r2SCAN+rVV10 run on LaRuPbSi in P21/m finished: volume of the unit cell (Z = 2) = 177.4 Å³
vdW-DF-cx run on rock-salt HfN in Fm-3m finished: volume of the unit cell (Z = 4) = 92.20 Å³, volume per atom = 11.52 Å³
rev-vdW-DF2 run on In4C2Ge in R3m finished: volume of the unit cell (hexagonal axes) = 436.0 Å³, number of formula units Z = 3
DFT (LDA) run on Pb5Se4Te in R3m finished: volume of the unit cell (hexagonal axes) = 1071 Å³, number of formula units Z = 3
MACE-MPA-0 (machine-learned potential) run on LaNi2BiC in Cmcm finished: volume of the unit cell = 369.1 Å³, number of formula units Z = 4
DFT (r2SCAN) run on VPSe in Immm finished: volume of the unit cell (12 atoms) = 186.0 Å³
DFT (LDA) run on PtHg2 in P4/mmm finished: volume of the unit cell (3 atoms) = 63.66 Å³
EAM (force field) run on Co3Fe in C2/m finished: volume of the unit cell = 89.71 Å³, number of formula units Z = 2
r2SCAN+SOC run on In2GaAs2Sb in P-3m1 finished: volume of the unit cell (6 atoms) = 139.8 Å³
hybrid DFT (HSE06) run on Mg2GeSnN4 in I-4 finished: volume of the unit cell = 203.7 Å³, number of atoms in the cell = 16
DFT (PBE) run on SnHgSTe in R3m finished: volume of the unit cell (hexagonal axes, 12 atoms) = 438.0 Å³, volume per atom = 36.50 Å³
DFT (r2SCAN) run on cristobalite-type boron arsenate finished: volume of the unit cell = 137.0 Å³, number of atoms in the cell = 12, volume per atom = 11.42 Å³